When Cs2ReFBr5 in I4mm is calculated with r²SCAN+D3(BJ) (remark: not the ground state), the unit cell volume (Z = 2) is 596.1 Å³.

We ran PBE on CdCu3O4 in P3m1 and found that its cell volume V is 103.0 Å³ and its number of atoms in the cell is 8.

When NaMgSb in P4/nmm is calculated with r2SCAN, the conventional cell volume (6 atoms) is 164.3 Å³ and the volume per atom is 27.39 Å³.

We ran PBE on LaRhSi in P4/nmm and found that its unit-cell volume is 128.6 Å³ and its number of atoms in the cell is 6.

When La2AuSi2 in C2/m is calculated with r2SCAN, the unit-cell volume (20 atoms) is 488.2 Å³.

When Cu3ZnRuIr3Te16 in R-3 is calculated with r²SCAN+rVV10, the unit-cell volume (hexagonal axes, Z = 3) is 1691 Å³ and the volume per atom is 23.49 Å³.

We ran PBE on Ba2PI in R-3m and found that its volume of the unit cell (hexagonal axes, Z = 3) is 492.0 Å³.

When double perovskite Y2CoRuO6 is calculated with r²SCAN+U, the cell volume (20 atoms) is 228.6 Å³ and the volume per atom is 11.43 Å³.